DFT results

We ran DFT (LDA) on Al$_{2}$CuAg (space group P-6m2, #187) (remark: without LO-TO splitting) and found that its ω$_{max}$(Γ) is 299 cm⁻¹.
We ran r2SCAN+rVV10 on SnBiCsSe$_{3}$ (space group P3m1, #156) (remark: without LO-TO splitting) and found that its ω$_{max}$(Γ) is 178 cm⁻¹.
When VTiCN (space group P3m1, #156) is calculated with MACE-MPA-0 (machine-learned potential) (remark: without LO-TO splitting), the ω$_{max}$(Γ) is 658 cm⁻¹.
We ran DFT (PBEsol) on PtTiSi (space group F-43m, #216) (remark: without LO-TO splitting) and found that its ω$_{max}$(Γ) is 295 cm⁻¹.
When Re$_{2}$WMg$_{2}$O$_{12}$ (space group C2/c, #15) is calculated with DFT (r2SCAN) (remark: without LO-TO splitting), the ω$_{max}$(Γ) is 1041 cm⁻¹.
When ordered Mg$_{0.5}$Zn$_{0.5}$O (space group P3m1, #156) is calculated with DFT (PBEsol) (remark: without LO-TO splitting), the ω$_{max}$(Γ) is 536 cm⁻¹.
When ω-Ti (at 6 gigapascals) is calculated with MEAM (force field) (remark: without LO-TO splitting), the ω$_{max}$(Γ) is 272 cm⁻¹.
We ran MACE-MPA-0 (machine-learned potential) on YLa$_{5}$O$_{9}$ (space group P3m1, #156) (remark: without LO-TO splitting) and found that its ω$_{max}$(Γ) is 503 cm⁻¹.